Zr2CuSb3 (P-4m2, tetragonal) / r2SCAN+rVV10 / unit cell volume (Z = 1) 132.0 Å³ / volume per atom 22.00 Å³
IrRbS2 (R-3m, rhombohedral) / r2SCAN+rVV10 / unit cell volume (hexagonal axes, 12 atoms) 250.3 Å³
GeV2S4 (P21/m, monoclinic) / DFT-r2SCAN / unit cell volume (Z = 2) 279.3 Å³
NbW4Co5 (P4/mmm) / DFT-r2SCAN / unit cell volume 132.2 Å³ / number of atoms in the cell 10
ZrHf2CN2 (I4mm, tetragonal) / DFT-PBEsol / unit cell volume (Z = 2) 141.5 Å³ / volume per atom 11.79 Å³
Al9CuMo2 (P312, trigonal) / DFT-r2SCAN / unit cell volume (Z = 1) 178.5 Å³ / volume per atom 14.87 Å³
NiCoIrW (Pmmm, orthorhombic) / SevenNet-l3i5 (machine-learned potential) / unit cell volume 51.91 Å³ / number of atoms in the cell 4 / volume per atom 12.98 Å³
In4PAs3 (P-43m, cubic) / DFT-r2SCAN / unit cell volume 222.2 Å³ / number of formula units Z 1 / volume per atom 27.77 Å³
FeSc3C4 (Immm, orthorhombic) / PET-OMat-S (machine-learned potential) / unit cell volume (16 atoms) 179.2 Å³ / volume per atom 11.20 Å³
CrIn12 (Im-3) / HSE12s (remark: not the ground state; doubtful) / unit cell volume (26 atoms) 666.0 Å³
Fe4Sb3AsS4 (P1, triclinic) / DFT-PBEsol / unit cell volume (Z = 1) 185.9 Å³
SnSrCu2Se4 (I-42m, tetragonal) / DFT-r2SCAN / unit cell volume (Z = 2) 403.1 Å³